Computed values

## ScAl3O6 (space group #146)
r2SCAN meta-GGA results
volume of the unit cell (hexagonal axes): 276.3 Å³
number of atoms in the cell: 30